First-principles data

r2SCAN with HSE06 band edges gives Sn incorporated on the Bi sublattice in Bi₂Si₃O₉ (#176) (optimal growth conditions for forming the defect) a defect formation energy of the +1 charge state for E_F at the valence band edge of -0.24 eV, a defect formation energy of the 0 charge state for E_F at the valence band edge of 1.68 eV and a defect formation energy of the -1 charge state for E_F at the valence band edge of 4.03 eV.
r2SCAN with HSE06 band edges gives the H interstitial in Li₂HfF₆ (#162) (optimal growth conditions for forming the defect) a defect formation energy of the +1 charge state for E_F at the valence band edge of -3.82 eV and a defect formation energy of the -1 charge state for E_F at the valence band edge of 9.54 eV.
r2SCAN with HSE06 band edges predicts that La incorporated on the Ca sublattice in double perovskite Ca₃WO₆ (crystallographic site 4e at (0.23, 0.06, 0.74), synthesis conditions most favoring the defect) (remark: further charges may be stable) has a defect formation energy of the +1 charge state for E_F at the valence band edge of -3.65 eV and a defect formation energy of the 0 charge state for E_F at the valence band edge of 0.29 eV.
r2SCAN+rVV10 with HSE06 band edges gives H incorporated on the Se sublattice in 2H-WSe₂ (optimal growth conditions for forming the defect) a defect formation energy of the +1 charge state for E_F at the valence band edge of 2.12 eV, a defect formation energy of the 0 charge state for E_F at the valence band edge of 2.56 eV and a defect formation energy of the -1 charge state for E_F at the valence band edge of 3.57 eV.
r2SCAN with HSE06 band edges predicts that F incorporated on the O sublattice in scheelite-type LaAsO₄ (optimal growth conditions for forming the defect) has a defect formation energy of the +1 charge state for E_F at the valence band edge of -1.90 eV, a defect formation energy of the 0 charge state for E_F at the valence band edge of 1.75 eV and a defect formation energy of the -1 charge state for E_F at the valence band edge of 4.94 eV.
r2SCAN+rVV10 with HSE06 band edges predicts that Al on As's site in K3AlAs2 (P-1) (site 2i at 0.3 0.66 0.81, in the growth that favours it most) has a defect formation energy of the +1 charge state for E_F at the valence band edge of 1.28 eV, a defect formation energy of the 0 charge state for E_F at the valence band edge of 1.41 eV, a defect formation energy of the -1 charge state for E_F at the valence band edge of 2.15 eV and a defect formation energy of the -2 charge state for E_F at the valence band edge of 3.79 eV.
r2SCAN with HSE06 band edges gives interstitial H in SrBi2Nb2O9 (Cmc21) (in the growth that favours it most) a defect formation energy of the +1 charge state for E_F at the valence band edge of -2.07 eV and a defect formation energy of the 0 charge state for E_F at the valence band edge of 1.32 eV.
r2SCAN with HSE06 band edges predicts that N incorporated on the O sublattice in monoclinic CaGe₂O₅ (Wyckoff position 8f (0.19, 0.44, 0.93), at the chemical potential limit most favorable to the defect) has a defect formation energy of the +3 charge state for E_F at the valence band edge of -0.01 eV, a defect formation energy of the +2 charge state for E_F at the valence band edge of 0.54 eV, a defect formation energy of the 0 charge state for E_F at the valence band edge of 3.10 eV and a defect formation energy of the -1 charge state for E_F at the valence band edge of 5.21 eV.
r2SCAN with HSE06 band edges predicts that the Sn vacancy in Cu₂CdSnSe₂S₂ (#5) (optimal growth conditions for forming the defect) (remark: further charges may be stable) has a defect formation energy of the -4 charge state for E_F at the valence band edge of 7.35 eV.
r2SCAN with HSE06 band edges predicts that interstitial H in SrSnS3 (Pnma) (in the growth that favours it most) (remark: further charges may be stable) has a defect formation energy of the +1 charge state for E_F at the valence band edge of -0.05 eV and a defect formation energy of the -1 charge state for E_F at the valence band edge of 3.25 eV.
r2SCAN+rVV10 with HSE06 band edges gives Li incorporated on the Hg sublattice in HgZn₂Se₃ (#9) (optimal growth conditions for forming the defect) a defect formation energy of the +1 charge state for E_F at the valence band edge of 1.21 eV, a defect formation energy of the 0 charge state for E_F at the valence band edge of 0.82 eV and a defect formation energy of the -1 charge state for E_F at the valence band edge of 0.86 eV.
r2SCAN with HSE06 band edges gives N on O's site in Sr2ScTaO6 (P21/c) (site 4e at 0.32 0.23 0.03, in the growth that favours it most) (remark: further charges may be stable) a defect formation energy of the +3 charge state for E_F at the valence band edge of -2.26 eV, a defect formation energy of the +2 charge state for E_F at the valence band edge of -1.23 eV, a defect formation energy of the +1 charge state for E_F at the valence band edge of 0.48 eV, a defect formation energy of the 0 charge state for E_F at the valence band edge of 2.06 eV and a defect formation energy of the -1 charge state for E_F at the valence band edge of 4.03 eV.
r2SCAN with HSE06 band edges gives N on O's site in MgNb2O6 (Pbcn) (site 8d at 0.24 0.38 0.42, in the growth that favours it most) (remark: further charges may be stable) a defect formation energy of the 0 charge state for E_F at the valence band edge of 2.55 eV and a defect formation energy of the -1 charge state for E_F at the valence band edge of 4.66 eV.
r2SCAN+rVV10 with HSE06 band edges gives Te on the Se site in Sc₂TeSe₂ (#71) (optimal growth conditions for forming the defect) a defect formation energy of the +2 charge state for E_F at the valence band edge of 1.09 eV, a defect formation energy of the +1 charge state for E_F at the valence band edge of 0.54 eV and a defect formation energy of the 0 charge state for E_F at the valence band edge of 0.14 eV.
r2SCAN with HSE06 band edges predicts that Si incorporated on the Sb sublattice in double perovskite Sr₂YSbO₆ (optimal growth conditions for forming the defect) (remark: further charges may be stable) has a defect formation energy of the 0 charge state for E_F at the valence band edge of 3.16 eV and a defect formation energy of the -1 charge state for E_F at the valence band edge of 4.81 eV.
r2SCAN with HSE06 band edges gives the N vacancy in Ga₂₇As₂₆N (#1) (optimal growth conditions for forming the defect) a defect formation energy of the +1 charge state for E_F at the valence band edge of 0.72 eV, a defect formation energy of the 0 charge state for E_F at the valence band edge of 1.57 eV, a defect formation energy of the -1 charge state for E_F at the valence band edge of 1.98 eV, a defect formation energy of the -2 charge state for E_F at the valence band edge of 3.40 eV and a defect formation energy of the -3 charge state for E_F at the valence band edge of 4.79 eV.
r2SCAN with HSE06 band edges gives Bi on Ti's site in Bi12TiO20 (I23) (in the growth that favours it most) (remark: further charges may be stable) a defect formation energy of the +1 charge state for E_F at the valence band edge of -0.27 eV and a defect formation energy of the -1 charge state for E_F at the valence band edge of 2.51 eV.
r2SCAN with HSE06 band edges predicts that substitutional Bi in Si (optimal growth conditions for forming the defect) (remark: further charges may be stable) has a defect formation energy of the +1 charge state for E_F at the valence band edge of 0.91 eV and a defect formation energy of the 0 charge state for E_F at the valence band edge of 2.03 eV.
r2SCAN with HSE06 band edges gives Al on the Cd site in Cd₄Al₆MoO₁₆ (#217) (optimal growth conditions for forming the defect) (remark: further charges may be stable) a defect formation energy of the +1 charge state for E_F at the valence band edge of -2.16 eV and a defect formation energy of the 0 charge state for E_F at the valence band edge of 2.43 eV.
r2SCAN with HSE06 band edges predicts that N on O's site in Gd2S3-type Y2O3 (Pnma) (site 4c at 0.13 0.25 0.78, in the growth that favours it most) has a defect formation energy of the +3 charge state for E_F at the valence band edge of -1.98 eV, a defect formation energy of the +2 charge state for E_F at the valence band edge of -1.26 eV, a defect formation energy of the 0 charge state for E_F at the valence band edge of 1.87 eV and a defect formation energy of the -1 charge state for E_F at the valence band edge of 3.92 eV.
r2SCAN with HSE06 band edges gives the S self-interstitial in α-Tb₂S₃ (optimal growth conditions for forming the defect) (remark: further charges may be stable) a defect formation energy of the +2 charge state for E_F at the valence band edge of 0.25 eV, a defect formation energy of the +1 charge state for E_F at the valence band edge of 1.01 eV and a defect formation energy of the 0 charge state for E_F at the valence band edge of 1.62 eV.
r2SCAN with HSE06 band edges gives the O vacancy in La₂SiO₅ (#15) (crystallographic site 4e at (0, 0.25, 0.25), synthesis conditions most favoring the defect) (remark: further charges may be stable) a defect formation energy of the +2 charge state for E_F at the valence band edge of -6.11 eV, a defect formation energy of the +1 charge state for E_F at the valence band edge of -2.51 eV and a defect formation energy of the 0 charge state for E_F at the valence band edge of 1.12 eV.
r2SCAN+rVV10 with HSE06 band edges predicts that Ca on Mo's site in 2H-MoS2 (P63/mmc) (in the growth that favours it most) (remark: further charges may be stable) has a defect formation energy of the 0 charge state for E_F at the valence band edge of 4.99 eV, a defect formation energy of the -1 charge state for E_F at the valence band edge of 5.26 eV and a defect formation energy of the -2 charge state for E_F at the valence band edge of 6.00 eV.
r2SCAN with HSE06 band edges gives Mn on Ta's site in LaTa3O9 (Pnma) (site 4a at 0 0 0, in the growth that favours it most) (remark: further charges may be stable) a defect formation energy of the 0 charge state for E_F at the valence band edge of 1.57 eV, a defect formation energy of the -1 charge state for E_F at the valence band edge of 2.17 eV, a defect formation energy of the -2 charge state for E_F at the valence band edge of 4.93 eV and a defect formation energy of the -3 charge state for E_F at the valence band edge of 8.52 eV.